Simulation summary

r2SCAN+rVV10 run on RbCaSb (space group P4/nmm), at 600 K finished: κ_lat = 0.79 W m-1 K-1, lattice contribution to thermal conductivity in the isotopically pure limit = 0.80 W m-1 K-1, polycrystalline lattice thermal conductivity (100 nm grain size) = 0.67 W m-1 K-1, phonon thermal diffusivity = 0.77 mm²/s, heat capacity at constant volume (Cv) = 1.02 MJ/(m³ K), Cv-weighted anharmonic phonon linewidth as % of frequency = 6.3
r2SCAN+rVV10 run on BeCdSn2As4 (space group #121), temp. 300 K finished: lattice thermal conductivity κL in the a direction = 15 W m-1 K-1, κL,b = 15 W m-1 K-1, lattice thermal conductivity along the c axis = 12 W m-1 K-1
r²SCAN run on LiBa2ReN4 (space group #11), temp. 300 K finished: lattice thermal conductivity κL in the a direction = 2.4 W m-1 K-1, κL,b = 4.3 W m-1 K-1, lattice thermal conductivity along the c axis = 2.2 W m-1 K-1
r2SCAN+U run on CoTa2O6 (space group P42/mnm), at 600 K finished: lattice thermal conductivity κL in the a direction = 3.4 W m-1 K-1, κL,b = 3.4 W m-1 K-1, lattice thermal conductivity along the c axis = 3.1 W m-1 K-1
r²SCAN run on distrontium cuprate (space group #71), temp. 300 K finished: lattice thermal conductivity κL in the a direction = 7.5 W m-1 K-1, κL,b = 10 W m-1 K-1, lattice thermal conductivity along the c axis = 8.8 W m-1 K-1
r²SCAN run on CuMg(SeO3)2 (space group #12), temp. 300 K finished: κ_lat = 8.8 W m-1 K-1, lattice contribution to thermal conductivity in the isotopically pure limit = 8.9 W m-1 K-1, polycrystalline lattice thermal conductivity (100 nm grain size) = 5.7 W m-1 K-1, phonon thermal diffusivity = 3.8 mm²/s, heat capacity at constant volume (Cv) = 2.31 MJ/(m³ K), Cv-weighted anharmonic phonon linewidth as % of frequency = 2.0
r²SCAN run on osmium ditelluride (space group #58), temp. 600 K finished: κ_lat = 15 W m-1 K-1, lattice contribution to thermal conductivity in the isotopically pure limit = 15 W m-1 K-1, polycrystalline lattice thermal conductivity (100 nm grain size) = 9.5 W m-1 K-1, phonon thermal diffusivity = 8.3 mm²/s, heat capacity at constant volume (Cv) = 1.76 MJ/(m³ K), Cv-weighted anharmonic phonon linewidth as % of frequency = 0.38
r²SCAN run on InRhF6 (space group R-3), at 600 K finished: κ_lat = 3.9 W m-1 K-1, lattice contribution to thermal conductivity in the isotopically pure limit = 3.9 W m-1 K-1, polycrystalline lattice thermal conductivity (100 nm grain size) = 3.3 W m-1 K-1, phonon thermal diffusivity = 1.3 mm²/s, heat capacity at constant volume (Cv) = 3.00 MJ/(m³ K), Cv-weighted anharmonic phonon linewidth as % of frequency = 6.2